Calculated properties

r2SCAN meta-GGA run on ThGaSi (P-6m2) finished: volume of the unit cell (Z = 1) = 64.11 Å³
r2SCAN+rVV10 run on RuTcI₄Cl₂ (C2/m, no. 12) finished: volume of the unit cell = 491.7 Å³, number of formula units Z = 2
MACE-MPA-0 (machine-learned potential) run on MoIrCo₃Ni₃ (P4̄m2, no. 115) finished: volume of the unit cell = 94.41 Å³, number of atoms in the cell = 8, volume per atom = 11.80 Å³
DFT (PBEsol) run on Cs₃PSe₂S (Cm, no. 8) finished: volume of the unit cell (14 atoms) = 493.1 Å³
r2SCAN meta-GGA run on MgNiAl₂ (Cmcm, no. 63) finished: volume of the unit cell = 249.0 Å³, number of atoms in the cell = 16
r2SCAN meta-GGA run on Ni₁₈ZnGa₁₁Al₆ (P6̄2m, no. 189) finished: volume of the unit cell (Z = 1) = 498.2 Å³
r2SCAN+U+rVV10 run on FeTiF8 (P-1) finished: volume of the unit cell (Z = 1) = 122.4 Å³, volume per atom = 12.24 Å³
r2SCAN+U run on FeSc3O6 (Ia-3) finished: volume of the unit cell (80 atoms) = 924.0 Å³, volume per atom = 11.55 Å³